Simulation summary

[r²SCAN] BaSrMg2 (P4/mmm): isotropic aggregate VP = 3.379 km s⁻¹, speed of sound (shear waves, polycrystal) = 1.956 km s⁻¹, Debye temperature ΘD from the average sound velocity = 190.0 K
[MACE-MPA-0 (machine-learned potential)] cubic Ir4N (Pm-3m): isotropic aggregate VP = 4.440 km s⁻¹, speed of sound (shear waves, polycrystal) = 2.090 km s⁻¹, Debye temperature ΘD from the average sound velocity = 299.6 K
[GGA-PBEsol] orthorhombic ordered In0.2Ga0.6Al0.2P (Imm2): isotropic aggregate VP = 5.991 km s⁻¹, speed of sound (shear waves, polycrystal) = 3.402 km s⁻¹, Debye temperature ΘD from the average sound velocity = 407.1 K
[GGA-PBEsol] orthorhombic FeNbO4 (Cmmm) (remark: not the ground state): isotropic aggregate VP = 7.552 km s⁻¹, speed of sound (shear waves, polycrystal) = 4.018 km s⁻¹, Debye temperature ΘD from the average sound velocity = 600.7 K
[GGA-PBEsol] tetragonal ordered MgMnSn0.75Ge0.25 (I4mm): isotropic aggregate VP = 4.613 km s⁻¹, speed of sound (shear waves, polycrystal) = 2.434 km s⁻¹, Debye temperature ΘD from the average sound velocity = 309.0 K
[GGA-PBEsol] cubic ZnGa2Se4 (Fd-3m): isotropic aggregate VP = 4.319 km s⁻¹, speed of sound (shear waves, polycrystal) = 2.178 km s⁻¹, Debye temperature ΘD from the average sound velocity = 261.1 K
[r²SCAN] AlB2-type CrB2: isotropic aggregate VP = 9.886 km s⁻¹, speed of sound (shear waves, polycrystal) = 6.160 km s⁻¹, Debye temperature ΘD from the average sound velocity = 1017 K [observed: Debye temperature = 690 K (calorimetric, low temperature, acoustic modes only convention, low-temperature heat capacity)]
[DFT-LDA] Mg2CdZnS4 (P-42m): isotropic aggregate VP = 5.326 km s⁻¹, speed of sound (shear waves, polycrystal) = 2.518 km s⁻¹, Debye temperature ΘD from the average sound velocity = 303.6 K
[r²SCAN] tetragonal HfInN2 (P4/mmm): isotropic aggregate VP = 5.464 km s⁻¹, speed of sound (shear waves, polycrystal) = 2.820 km s⁻¹, Debye temperature ΘD from the average sound velocity = 406.5 K
[GGA-PBEsol] Cu2ZnSnS2TeSe (Cm): isotropic aggregate VP = 4.347 km s⁻¹, speed of sound (shear waves, polycrystal) = 2.194 km s⁻¹, Debye temperature ΘD from the average sound velocity = 260.7 K
[GGA-PBEsol] orthorhombic CaMn2NP (Cmcm): isotropic aggregate VP = 7.426 km s⁻¹, speed of sound (shear waves, polycrystal) = 4.073 km s⁻¹, Debye temperature ΘD from the average sound velocity = 584.9 K
[GGA-PBEsol] tetragonal Ti2Co3NiAl6 (I4mm): isotropic aggregate VP = 7.236 km s⁻¹, speed of sound (shear waves, polycrystal) = 4.158 km s⁻¹, Debye temperature ΘD from the average sound velocity = 587.5 K
[GGA-PBEsol] orthorhombic Hf2ZrVN4 (Pmmm): isotropic aggregate VP = 6.763 km s⁻¹, speed of sound (shear waves, polycrystal) = 3.898 km s⁻¹, Debye temperature ΘD from the average sound velocity = 581.1 K
[GGA-PBEsol] rock-salt InN (Fm-3m), 1 GPa: isotropic aggregate VP = 6.163 km s⁻¹, speed of sound (shear waves, polycrystal) = 3.523 km s⁻¹, Debye temperature ΘD from the average sound velocity = 502.2 K, D(E) averaged from about 0.2 eV below to about 0.2 eV above EF = 0.027 states/eV per atom [observed: InN (P63mc) at ambient pressure: Debye temperature = 660 K (calorimetric, fit over narrow temperature range, heat capacity Debye fit)]
[GGA-PBEsol] monoclinic ordered Mg0.5Zn0.5SiAs2 (Pc): isotropic aggregate VP = 5.207 km s⁻¹, speed of sound (shear waves, polycrystal) = 2.831 km s⁻¹, Debye temperature ΘD from the average sound velocity = 333.8 K
[HSE] hexagonal Ba4Cu3Au (P-6m2): isotropic aggregate VP = 2.343 km s⁻¹, speed of sound (shear waves, polycrystal) = 1.251 km s⁻¹, Debye temperature ΘD from the average sound velocity = 123.4 K
[r²SCAN] rhombohedral Na2LiAc3Sb3H3 (R32): isotropic aggregate VP = 3.748 km s⁻¹, speed of sound (shear waves, polycrystal) = 2.185 km s⁻¹, Debye temperature ΘD from the average sound velocity = 254.2 K
[PET-OMat-S (machine-learned potential)] cubic Ni6In2N (Fm-3m): isotropic aggregate VP = 4.910 km s⁻¹, speed of sound (shear waves, polycrystal) = 2.302 km s⁻¹, Debye temperature ΘD from the average sound velocity = 335.5 K
[MACE-MPA-0 (machine-learned potential)] half-Heusler LiInSn: isotropic aggregate VP = 2.880 km s⁻¹, speed of sound (shear waves, polycrystal) = 1.329 km s⁻¹, Debye temperature ΘD from the average sound velocity = 150.8 K
[GFN1-xTB (tight binding)] monoclinic ordered In0.6Al0.3Ga0.1P (C2): isotropic aggregate VP = 5.285 km s⁻¹, speed of sound (shear waves, polycrystal) = 2.727 km s⁻¹, Debye temperature ΘD from the average sound velocity = 313.4 K
[GFN1-xTB (tight binding)] cubic RhIr7 (Fm-3m): isotropic aggregate VP = 4.215 km s⁻¹, speed of sound (shear waves, polycrystal) = 2.323 km s⁻¹, Debye temperature ΘD from the average sound velocity = 312.1 K
[r²SCAN] monoclinic BaSr2Ca3Mg6 (C2/m): isotropic aggregate VP = 4.136 km s⁻¹, speed of sound (shear waves, polycrystal) = 2.390 km s⁻¹, Debye temperature ΘD from the average sound velocity = 241.7 K